[r2SCAN+rVV10] IrTe2 in No. 164: depth of a free layer's highest filled level below the vacuum's = 5.13 eV, step in the vacuum level across a free layer = 0.00 eV, computed excess of a free layer's band gap over the crystal's = 0.00 eV, net moment of a free layer = 0 μB per nm², exfoliation energy = 47.4 meV/Å²
[rev-vdW-DF2] HfSiTe in No. 129: depth of a free layer's highest filled level below the vacuum's = 4.86 eV, net moment of a free layer = 0 μB per nm², computed excess of a free layer's band gap over the crystal's = 0.00 eV, step in the vacuum level across a free layer = 0.00 eV
[r2SCAN+rVV10] 3R-Ta2CS2 in No. 166: depth of a free layer's highest filled level below the vacuum's = 5.58 eV, step in the vacuum level across a free layer = 0.00 eV, computed excess of a free layer's band gap over the crystal's = 0.00 eV, net moment of a free layer = 0 μB per nm², exfoliation energy = 24.6 meV/Å²
[r2SCAN+rVV10] Ti4Ta7C7F2 in No. 156: depth of a free layer's highest filled level below the vacuum's = 4.34 eV, step in the vacuum level across a free layer = 0.18 eV, computed excess of a free layer's band gap over the crystal's = 0.00 eV, net moment of a free layer = 0 μB per nm², exfoliation energy = 26.1 meV/Å²